Task: estimate the DFT-r2SCAN result for the strontium palladium platinum germanide SrPdPtGe$_{2}$ in I$\bar{4}$m2.
Answer: theoretical bandgap 0.00 eV

Task: estimate the DFT-r2SCAN result for intermetallic Ti$_{4}$WPd$_{3}$ in P4/mmm.
Answer: product of resistivity and electron mean free path along the least favourable axis 23.0 ×10⁻¹⁶ Ω m²

Q: What does DFT-PBEsol give for Hf$_{4}$BN$_{3}$ in Pm$\bar{3}$m?
A: The D(E) averaged from about 0.2 eV below to about 0.2 eV above E$_{F}$ is 0.278 states/eV per atom, the G$_{VRH}$ is 177.6 GPa, the E$_{VRH}$ is 434.1 GPa, the c$_{11}$ is 557.6 GPa, the c$_{12}$ is 112.0 GPa and the c$_{44}$ is 152.5 GPa.

Q: What does DFT-r2SCAN give for Ca$_{10}$Si$_{3}$O$_{12}$(SO$_{4}$)$_{3}$F$_{2}$ in P$\bar{6}$ (remark: has imaginary modes)?
A: The static k value is 10.2.

Q: What does r²SCAN+U fit to orders give for KCo3O4 in P3121 (transition: Curie)?
A: The Curie-Weiss temperature from energy mapping is -394 K.

Q: What does r²SCAN+rVV10 and r²SCAN give for RbBaPS$_{4}$ in Pnma?
A: The α$_{e}$ is 3.33, the polaron binding energy E$_{pol}$ (electron) is 67 meV, the effective mass of the electron polaron is 1.4 m_0, the Fröhlich α (holes) is 4.84, the polaronic binding energy of a hole is 101 meV and the averaged LO-phonon energy E$_{LO}$ is 19 meV.

Task: estimate the r²SCAN with HSE06 band edges result for Cl incorporated on the O sublattice (Cl$_{O}$) in C-type Sc$_{2}$O$_{3}$.
Answer: PL FWHM (300 K, hole capture, initial charge 0) 0.67 eV

Task: estimate the HSE06+BSE result for Cs$_{2}$PbSe$_{2}$O$_{8}$ in R$\bar{3}$m.
Answer: ground-state direct-exciton binding energy 1.737 eV, photon energy of the first optically allowed exciton resonance 3.892 eV and refractive index n at 589 nm with electron-hole interaction 1.902